First-principles data

formula & symmetry & system & functional & remark & result \\
\hline
Mg₆CoFe₁₆CrO₃₁N & P1 & - & HSE06 hybrid DFT & - & computed bandgap energy 2.14 eV \\
CoPdNi3 & Imm2 & +2.4% uniaxial strain along [001] & MACE-MPA-0 (machine-learned potential) & - & strain energy 3.834 meV/atom; longitudinal stress in uniaxial tension (+) or compression (−) 4.038 GPa \\
Mg₇Ga & I4/mmm & - & r2SCAN meta-GGA & - & (ρλ)_max (worst transport axis) 13.6 ×10⁻¹⁶ Ω m² \\
LaAlSe₂ & Pm & - & r2SCAN meta-GGA & without LO-TO splitting & highest phonon wavenumber at q = 0 (without LO–TO splitting) 326 cm⁻¹ \\